DFT results

- BrCd2ClI2 (Cmc21): HSE06 cell volume V 1009 Å³, number of formula units Z 4
- Cl48Cs8IrK8Pb15 (P1): r²SCAN+rVV10 cell volume V (Z = 1) 2598 Å³
- In2Pd (Fm-3m): rSCAN conventional cell volume 260.9 Å³, number of atoms in the cell 12
- AlSn (P-6m2): PBE volume of the conventional unit cell 50.80 Å³, number of formula units Z 1
- Ge3LaRh (I4mm): PBEsol cell volume V 193.9 Å³, number of formula units Z 2
- ordered AlSb0.75P0.25 (P-43m): MACE-MPA-0 (machine-learned potential) volume of the conventional unit cell (8 atoms) 217.5 Å³, volume per atom 27.18 Å³
- MnO4Pd (P21212): HSE06 conventional cell volume 115.4 Å³, number of formula units Z 2
- Al2Co15Y2 (R-3m): r2SCAN unit-cell volume (hexagonal axes) 733.0 Å³, number of atoms in the cell 57
- CaO6TeTi (P312): r2SCAN volume of the conventional unit cell 115.5 Å³, number of atoms in the cell 9, volume per atom 12.83 Å³
- BaMnO3 (P63mc): rev-vdW-DF2 cell volume V 133.7 Å³, number of atoms in the cell 10, volume per atom 13.37 Å³
- B1 SeTh: r2SCAN volume of the conventional unit cell (8 atoms) 209.9 Å³
- GeO8Si2Sn (Cmm2): SevenNet-l3i5 (machine-learned potential) cell volume V 227.6 Å³, number of atoms in the cell 24